Simulation summary

[AM05] AgAlZr (space group #74): formation energy per atom = -0.3 eV per atom
[r2SCAN+rVV10] C24H24O2S6 (space group #2): elastic shear modulus = 4.7 GPa, Young's modulus of elasticity = 12.4 GPa, Poisson's ratio σ = 0.33, D_calc = 1.52 g/cm³, bulk modulus = 10.8 GPa, universal anisotropy factor A_U = 4.8
[r2SCAN+rVV10] SSbTe (space group #12): V/N = 29 Å³ per atom
[HSE06@PBE] AsSe3Tl3 (space group #160): calculated largest E_g near the Fermi energy = 1.202 eV, calculated HOMO-LUMO gap = 1.202 eV; vs experiment: band gap 1.3 eV
[r²SCAN] MgCu2Zn4 (space group I4/mmm): formation energy per atom = -0.1 eV per atom
[r2SCAN with HSE06 band edges] Cu2MgSiSe3S (space group Cm): p-type doping limit above the VBM = 0.15 eV, n-type pinning energy below the conduction band minimum = 1.25 eV
[r²SCAN] La3Zn4Zr (space group #123): magnetization M = 0.0 μB per atom
[r2SCAN with spin–orbit coupling] LiNbO3-type PbZnO3 (space group R3c) (remark: The undoped crystal's own electrons and holes change the coefficient by 10 μV/K or more up to 10¹⁹ per cm³ at 300 K, up to 10²⁰ at 600 K and up to 10²¹ at 900 K, and the second set's often at heavier doping and lower temperature too. Those values, of which some even have their sign reversed, hang on the gap, and on giving electrons and holes the same relaxation time. r2SCAN usually makes a gap too narrow. HSE06 gives these bands a gap of 1.19 eV): intrinsic carrier concentration at room temperature = 2.9e+17 cm^-3, intrinsic carrier concentration at 600 K = 7.5e+18 cm^-3, intrinsic carrier concentration at 900 K = 2.7e+19 cm^-3
[r2SCAN+rVV10] C17H15NO3 (space group #2): hole effective mass along a = 1.7 m_e
[r²SCAN] CoHf4Ru3 (space group #47) (remark: metallic, and in good metals electrons carry most of the heat): B/G = 2.06, speed of longitudinal sound waves = 4.85 km s⁻¹, transverse acoustic velocity = 2.63 km s⁻¹, v_m = 2.94 km s⁻¹, Debye temperature (Θ_D) = 342 K, minimum lattice thermal conductivity κ_min = 0.86 W/m-K
[r2SCAN with spin–orbit coupling] Be2Si2As3P (space group C2), holes: S at carrier concentration 1e+18 cm⁻³ and T = 900 K = 650 uV/K, S at carrier concentration 1e+19 cm⁻³ and T = 900 K = 456 uV/K, S at carrier concentration 1e+20 cm⁻³ and T = 900 K = 267 uV/K, S at carrier concentration 1e+21 cm⁻³ and T = 900 K = 113 uV/K
[r²SCAN] GaSb3Ti5 (space group #193): bare plasma frequency ω_pl = 1.94 eV, √⟨v_F²⟩ = 2.19 ×10⁵ m/s, resistivity–mean free path product (ρλ) = 32.0 ×10⁻¹⁶ Ω m², smallest principal plasma frequency = 1.90 eV, ħω_p (max) = 2.01 eV, product of bulk resistivity and mean free path (ρ_0λ) along the optimal axis = 30.7 ×10⁻¹⁶ Ω m²
[GGA-PBEsol] BaCd2 (space group #65), cell parameters taken from BaAg2: electronic density of states near the Fermi level (within about 0.2 eV) = 0.855 states/eV per atom, mean Fermi velocity ⟨v_F⟩ = 4.473 10⁵ m/s
[r2SCAN+rVV10] Pd2RbTe3 (space group #166), (0001) facet: surface ionization potential = 3.5 eV
[r²SCAN] YMnC2 (space group Cmcm): largest atomic magnetic moment = 1.95 Bohr magnetons, magnetic polarization J = 0.45 T, unsigned degree of spin polarisation at E_F = 30 %, E(lowest non-FM order) − E(FM) = 20 meV per magnetic atom
[r²SCAN] MgPdSi (space group #14), (010) facet, top layer MgPdSi, then MgPdSi: azimuthally averaged tensile surface stress = 1.1 N/m
[r²SCAN] Eu3NbO6 (space group #14): V/N = 14 Å³ per atom
[r2SCAN+U, at the ground state's structure] KGdOF2 (space group Pnma): estimated E_C − E_5d(Ce³⁺) = 0.17 eV
[r²SCAN] Ir2PtRh8 (space group #12): width of the hyperbolic region = 0.00 eV, average interband ε₂ between 800 and 2500 nm = 72
[PET-MAD-S 1.6+D3(BJ) (machine-learned potential)] HgBe3S3Se (space group R3m), -1% uniaxial strain along [11-20]: E(ε) − E(0) = 0.604 meV per atom, tension-positive uniaxial stress = -1.130 GPa
[r²SCAN] Pd4Sc5Zn (space group #123): unscreened intraband plasma energy = 5.49 eV, lowest bare plasma energy over all polarisations = 4.81 eV, lowest plasmon frequency = 11.26 eV, plasmonic quality factor −ε_1/ε_2 at 633 nm = 0.76, absorptance averaged over the solar spectrum in the opaque limit = 39 %, luminous transmittance T_lum for a 10 nm thin film = 54 %
[r2SCAN+rVV10 shifted to the HSE06 gap] GeMnNa2Se4 (space group #82): calculated onset–gap separation (E_onset − E_gap) = 0.16 eV, threshold energy for direct absorption of 10 per micrometer = 3.12 eV, direct contribution to the absorption coefficient at 589 nm = 0.00 per μm, ideal PCE at 0.5 μm absorber thickness (direct transitions only) = 12.6 %
[HISS] S4SnSr2 (space group #40): calculated band-gap energy = 4.3 eV
[MACE-MPA-0 (machine-learned potential)] CdMgSe3Zn (space group #156): formation energy per atom = -0.9 eV per atom
[r2SCAN shifted to the HSE06 gap] MgP2Si (space group #33): calculated onset–gap separation (E_onset − E_gap) = 0.37 eV, threshold energy for direct absorption of 10 per micrometer = 3.28 eV, direct contribution to the absorption coefficient at 589 nm = 0.00 per μm, ideal PCE at 0.5 μm absorber thickness (direct transitions only) = 5.1 %
[r2SCAN+rVV10] Au2SrTe2 (space group #164), at 300 kelvin: upper cut-off frequency enclosing 50% of the integrated spectral thermal conductivity κ(ω) for 100 nm grains = 31 1/cm, upper cut-off frequency enclosing 90% of the integrated spectral thermal conductivity κ(ω) for 100 nm grains = 143 1/cm
[r²SCAN] InRh2Si2 (space group #139): Rh 4d partial density of states at the Fermi level per eV per Rh atom = 0.29, In 5s partial density of states at the Fermi level per eV per In atom = 0.047, In 5p partial density of states at the Fermi level per eV per In atom = 0.21, Si 3p partial density of states at the Fermi level per eV per Si atom = 0.16
[r2SCAN with HSE06 band edges] ferroelectric LiNbO3 (space group #161), hydrogen at an interstitial site: E(+/0) - E_VBM = 4.32 eV, E_CBM - E(+/0) = 0.72 eV
[r²SCAN] CsH4N2O2P (space group #96): largest linear electro-optic coefficient = 0.06 pm/V, maximum electro-optic figure of merit n³r = 0.26 pm/V, maximum electro-optic figure of merit n³r/ε (ε along the field) = 0.05 pm/V
[r²SCAN] CuF6MgRb (space group #74): hole effective mass along a = 5.4 m_e
[HSE06] AgAu2Ca6Mg3 (space group #65): formation energy per atom = -0.3 eV per atom
[r2SCAN with spin–orbit coupling] Cs2Pt3S4 (space group #69), hole transport: S at carrier concentration 1e+18 cm⁻³ and T = 300 K = 616 uV/K, S at carrier concentration 1e+19 cm⁻³ and T = 300 K = 420 uV/K, S at carrier concentration 1e+20 cm⁻³ and T = 300 K = 239 uV/K, S at carrier concentration 1e+21 cm⁻³ and T = 300 K = 87 uV/K